Calculated properties

Within r²SCAN, Ir3Au (space group P4/mmm) is found to have a N(E) within ~0.2 eV of EF of 0.774 states/eV per atom and a mean Fermi velocity ⟨vF⟩ of 5.417 10⁵ m/s.
La2Co2SnGeC (space group Cm) was studied in r²SCAN, where its free-carrier plasma frequency equals 3.09 eV, its root-mean-square Fermi velocity equals 3.59 ×10⁵ m/s, its λ × ρ0 equals 19.5 ×10⁻¹⁶ Ω m², its minimum plasma energy ħω_p equals 2.69 eV, its largest principal plasma frequency equals 3.29 eV and its best-axis ρλ equals 18.0 ×10⁻¹⁶ Ω m².
Within HISS, C₁₄H₁₂N₂S₄ (space group P1̄) (at 4 GPa) is found to have a theoretical smallest direct gap of 1.975 eV.
Ag1 Ca2 N1 Sr1 (space group P4/mmm) was studied in PBEsol, where its formation energy per atom equals -0.53 eV atom⁻¹.
Within r2SCAN+rVV10, O1 Sr2 Te1 (space group P4/nmm) (at 300 K) is found to have a phonon frequency at which cumulative κ_lat reaches 50% of the total of 58 cm^-1 and a phonon frequency at which cumulative κ_lat reaches 90% of the total of 150 cm^-1.
Within PBEsol, SrMn2Sb2 (space group P-3m1) (+2% biaxial strain in the (0001) plane) (remark: not the ground state) is found to have a theoretical Eg of 0.00 eV.
aluminum vanadate (space group I4̄) was studied in r²SCAN, where its powder d_eff equals 2.39 pm/V, its max. d_SHG (all polarizations parallel) equals 3.27 pm/V and its Miller's delta equals 0.748 pm/V.
Within r²SCAN, Ho2(CO3)3 (space group I213) (remark: 4f levels left out) is found to have a theoretical minimum vertical gap between the valence and conduction bands of 6.63 eV.
Be vacancy in CdBeTe2 (space group I-42d) was studied in HSE06, where its charge-state transition level (−1/−2) referenced to the VBM equals 0.77 eV and its charge-state transition level (−1/−2) under the CBM equals 1.97 eV.
Within r²SCAN, the 119Sn Mössbauer parameters of Cu2 La3 Sn4 (space group C2/m) is found to have a ⟨δ⟩ relative to CaSnO₃ or SnO₂ of 1.80 mm/s.
Al1 Ga2 P2 Sb1 (space group P3m1) (at 1.5 GPa) was studied in PBEsol+D3, where its average volume per atom equals 22.3 Å³/atom.
Within r²SCAN, V2CrCo (space group P4/mmm) is found to have an ε″ (interband, 0.5 eV) of 41, an ε″ (interband, 0.75 eV) of 39, an ε″ (interband, 1 eV) of 40, an ε″ (interband, 1.25 eV) of 35, an ε″ (interband, 1.5 eV) of 29 and an ε″ (interband, 2 eV) of 28.
BPH6 (space group Pmn21) was studied in HSE06, where its theoretical Eg equals 7.30 eV.
Within r²SCAN, monoclinic copper(II) fluoride (at 300 K) is found to have an a-axis phonon thermal conductivity κph of 5.2 W/mK, a κ_lat (b axis) of 6.0 W/mK and a phonon thermal conductivity parallel to c of 10 W/mK.
Within r2SCAN+U shifted to the HSE06 gap, Bi1 Mn1 O6 Sb1 (space group P3̄1c) is found to have a n(E ⊥ c) at 589 nm of 2.52 and a nc(589 nm) of 2.49.
Within PBEsol+DMFT, Ti4Co7Ge6 (space group Im-3m) is found to have a highest long-lived on-site d-electron moment in the paramagnetic (PM) phase of 0.170 μB and an instantaneous d-shell moment (maximum over sites) of 1.611 μB.
Fe6 Sc1 Si6 (space group P6/mmm) was studied in r²SCAN, where its smallest silicon–silicon separation d_min equals 2.38 Å, its Fe–Si nearest-neighbor distance equals 2.41 Å and its Sc–Si nearest-neighbor distance equals 2.72 Å.
Sc2O3 (space group P-3m1) was studied in CHGNet 0.3.0 (machine-learned potential), where its total energy with respect to the R3̄c structure equals 96.90 meV atom⁻¹.
Within r²SCAN, Ag3 F6 I2 Ta1 (space group C2/m) is found to have a formation energy per atom of -2.08 eV atom⁻¹.
Within r2SCAN+rVV10, the (0001) face of Mn1 S6 Ti2 (space group P3̄m1) (S-terminated, with Ti, S, S and Mn beneath) is found to have an outward relaxation of surface S atoms relative to the slab center of 0.00 Å.
Ta-Hf-Al-O glass (cation ratio Ta:Hf:Al = 42:39:19) was studied in r2SCAN+rVV10 (remark: a learned potential made the glass; this method failed its lab check; its conductivities tend to be low), where its 600 K thermal conductivity by the Allen-Feldman (AF) method equals 0.889 W/mK.
Within r²SCAN, Co2 La7 Zn2 (space group Cmmm) is found to have a width of the photon-energy range with hyperbolic dispersion of 0.00 eV and a ⟨ε2^inter⟩ (800–2500 nm) of 37.
hexagonal molybdenum phosphide (+3% shear strain between [0001] and [11-20]) was studied in HSE06, where its N(E) within ~0.2 eV of EF equals 0.288 states/eV per atom, its mean Fermi velocity ⟨vF⟩ equals 7.875 10⁵ m/s, its strain energy equals 7.572 meV atom⁻¹ and its shear stress σs equals 5.742 GPa.
Within TM, Au2 Ta3 (space group I4/mmm) is found to have a N(E) within ~0.2 eV of EF of 0.594 states/eV per atom.